Calculated properties

Rb2AgNbO4 (space group I-4) was studied in DFT (r2SCAN), where its EFG Vzz (Ag) equals 13.7 ×10²¹ V/m², its silver electric field gradient (EFG) asymmetry parameter equals 0.00, its EFG Vzz (Nb) equals 0.63 ×10²¹ V/m², its niobium electric field gradient (EFG) asymmetry parameter equals 0.00, its abs(CQ) for Nb equals 4.85 MHz and its highest NQR transition frequency for Nb equals 0.808 MHz.
Ba3SrMg2 (space group P4/mmm) was studied in DFT (r2SCAN), where its EFG Vzz (Sr) equals 0.49 ×10²¹ V/m², its strontium electric field gradient (EFG) asymmetry parameter equals 0.00, its abs(CQ) for Sr equals 3.63 MHz, its highest NQR transition frequency for Sr equals 0.605 MHz, its EFG Vzz (Mg) equals 0.06 ×10²¹ V/m² and its magnesium electric field gradient (EFG) asymmetry parameter equals 0.00.